{"compound": "cubic Sb12SiO20", "space_group": "I23", "method": "r2SCAN with the gap of HSE06, with independent particles", "k_film(248 nm)": 1.07, "film RI at 248 nm": 2.84}
{"compound": "monoclinic VSbO5", "space_group": "C2/c", "method": "r2SCAN+U with the gap of HSE06, with independent particles", "k_film(248 nm)": 0.62, "film RI at 248 nm": 2.52}
{"compound": "MoO3", "space_group": "P63cm", "method": "r2SCAN+U with the gap of HSE06, with independent particles", "k_film(248 nm)": 1.51, "film RI at 248 nm": 3.36}
{"compound": "rhombohedral Mn2Pd4AlSn", "space_group": "R-3m", "method": "r2SCAN, with independent particles", "k_film(248 nm)": 2.16, "film RI at 248 nm": 1.96}